Calculated properties

* GaBa2SbS5 (Pnma, #62), T/K = 600: r2SCAN+rVV10 lattice thermal conductivity κ_L 0.81 W/m-K, lattice thermal conductivity κ_pure of isotopically pure material 0.81 W/m-K, κ_ph with boundary scattering for 100 nm grains 0.68 W/m-K, lattice thermal diffusivity (D_lat) 0.53 mm²/s, constant-volume volumetric heat capacity ρc_v 1.52 MJ/(m³ K), heat-capacity-weighted phonon–phonon linewidth in per cent of frequency 6.3